First-principles data

Calculations on ScNiPt [Pnma] with r²SCAN yield a unit-cell volume of 193.0 Å³ and a number of formula units Z of 4.
With PET-OMat-S (machine-learned potential), we obtain for LaLu₂Ag [P4mm] a volume of the unit cell (Z = 1) of 114.4 Å³.
Calculations on TaMo₆ [Fmmm] with PET-OMAD-S (machine-learned potential) yield a conventional cell volume of 437.4 Å³, a number of atoms in the cell of 28 and a volume per atom of 15.62 Å³.
With MACE-MPA-0 (machine-learned potential), we obtain for Y₄LuSb₅ [I4/m] a unit cell volume of 593.9 Å³ and a number of atoms in the cell of 20.
With MACE-MPA-0 (machine-learned potential), we obtain for MgAl₂Se₄ [Cccm] a unit cell volume (28 atoms) of 679.5 Å³ and a volume per atom of 24.27 Å³.
Calculations on NiIn₄ [Im3̄m] with MS-B86bl yield a volume of the conventional unit cell (10 atoms) of 228.7 Å³ and a volume per atom of 22.87 Å³.
With MACE-MPA-0 (machine-learned potential), we obtain for CoAl₂O₄ [Fd3̄m] a unit cell volume (56 atoms) of 550.3 Å³.
Calculations on Cr₂VO₆ [P1̄] with r2SCAN+U yield a unit-cell volume (18 atoms) of 206.6 Å³.
Calculations on Hf₃TeSe [Cmcm] with rVV10 yield a unit cell volume (20 atoms) of 486.6 Å³ and a volume per atom of 24.33 Å³.
Calculations on RbY(SeO3)Cl2 [P-1] with r²SCAN yield a volume of the unit cell (16 atoms) of 387.2 Å³.
Calculations on Ti₂BN [R3̄m] with r²SCAN yield a conventional cell volume (hexagonal axes, Z = 6) of 245.0 Å³.
Calculations on K₃GaF₆ [I4/m] with GGA-PBEsol yield a conventional cell volume (20 atoms) of 322.3 Å³ and a volume per atom of 16.11 Å³.